Calculated properties

hexagonal GdPdAl by r2SCAN meta-GGA → conventional cell volume (9 atoms) 181.5 Å³, volume per atom 20.17 Å³
Mn3Fe5O12 in R-3, no. 148 by r2SCAN+U → conventional cell volume (hexagonal axes) 1265 Å³, number of formula units Z 6, volume per atom 10.54 Å³
SiGe7 in Pmm2, no. 25 by GFN1-xTB (tight binding) → conventional cell volume (8 atoms) 192.3 Å³
Y3Au2CuAl3 in P-62m, no. 189 by r2SCAN meta-GGA → conventional cell volume 182.2 Å³, number of atoms in the cell 9, volume per atom 20.24 Å³
MnCrO3(SeO3) in P21 by r2SCAN+U+rVV10 → conventional cell volume 227.2 Å³, number of atoms in the cell 18, volume per atom 12.62 Å³
HgMgSeTe in Pmm2, no. 25 by PET-OMat-S (machine-learned potential) → conventional cell volume 128.4 Å³, number of formula units Z 1
rhombohedral LaOF by PET-OMAD-S (machine-learned potential) → conventional cell volume (hexagonal axes, 18 atoms) 294.1 Å³
ScMo2N4 in Pnnm, no. 58 by r2SCAN meta-GGA → conventional cell volume 158.1 Å³, number of formula units Z 2, volume per atom 11.29 Å³
KMnFeAs2 in Cmme, no. 67 by DFT (PBEsol) → conventional cell volume (Z = 4) 382.2 Å³
Y2O2(CO3) in C2/c, no. 15 by r2SCAN+D4 → conventional cell volume 1157 Å³, number of formula units Z 12
B1 InAs by r2SCAN meta-GGA → conventional cell volume 183.9 Å³, number of formula units Z 4, volume per atom 22.99 Å³
FeCoSi4 in R-3m, no. 166 by DFT (PBE) → conventional cell volume (hexagonal axes, Z = 3) 232.8 Å³, volume per atom 12.93 Å³